First-principles data

orthorhombic Sc3As (space group Cmcm) by r2SCAN → density of states at the Fermi level 0.75 per eV per atom
monoclinic EuSn(PO4)2 (space group C2/m) by r2SCAN → density of states at the Fermi level 0.099 per eV per atom
Re2SbO6 (space group C2/c) by r2SCAN → density of states at the Fermi level 0.24 per eV per atom
orthorhombic SrNiSn3 (space group Cmmm) by r2SCAN → density of states at the Fermi level 0.37 per eV per atom
orthorhombic ScZr2NiIr2Al3 (space group Amm2) by r2SCAN → density of states at the Fermi level 0.58 per eV per atom
Sr2Pd3AlSn4 (space group P-4m2) by r2SCAN → density of states at the Fermi level 0.40 per eV per atom
orthorhombic Sc2Pt2CuZn (space group Ibam) by r2SCAN → density of states at the Fermi level 0.51 per eV per atom
hexagonal Hf4C3As (space group P6_3/mmc) by r2SCAN → density of states at the Fermi level 0.20 per eV per atom
monoclinic Ba2LaTe3 (space group C2/m) by r2SCAN+rVV10 → density of states at the Fermi level 0.39 per eV per atom
orthorhombic Y3MgIr2PtZn2 (space group Amm2) by r2SCAN → density of states at the Fermi level 0.59 per eV per atom
tetragonal TiPt7Ge2 (space group I4/mmm) by r2SCAN → density of states at the Fermi level 0.32 per eV per atom
monoclinic Ti8V2Fe (space group C2/m) by r2SCAN → density of states at the Fermi level 0.67 per eV per atom
tetragonal Zr3Mn2In (space group P4/mmm) by r2SCAN → density of states at the Fermi level 0.82 per eV per atom
monoclinic La4BiTe2S (space group P2/m) by r2SCAN+rVV10 → density of states at the Fermi level 0.50 per eV per atom
hexagonal LuPtAs (space group P6_3/mmc) by r2SCAN → density of states at the Fermi level 0.20 per eV per atom
orthorhombic MoMn2B4 (space group Immm) by r2SCAN → density of states at the Fermi level 0.32 per eV per atom
tetragonal Rb3Cu2F6 (space group I4/mmm) by r2SCAN+U → density of states at the Fermi level 0.17 per eV per atom
monoclinic La3Ni2In3 (space group C2/m) by r2SCAN → density of states at the Fermi level 0.61 per eV per atom
orthorhombic Co2Ir (space group Immm) by r2SCAN → density of states at the Fermi level 0.79 per eV per atom
hexagonal Sr3PtAl3Ge2 (space group P-62m) by r2SCAN → density of states at the Fermi level 0.38 per eV per atom
trigonal Sr9Sn3N2 (space group P-3m1) by r2SCAN → density of states at the Fermi level 0.49 per eV per atom
tetragonal SrCa2LaCu (space group P4/mmm) by r2SCAN → density of states at the Fermi level 1.15 per eV per atom
Sr3RhN3 (space group P63/m) by r2SCAN → density of states at the Fermi level 0.45 per eV per atom
tetragonal Zr3Tc2Au (space group P4/mmm) by r2SCAN → density of states at the Fermi level 0.66 per eV per atom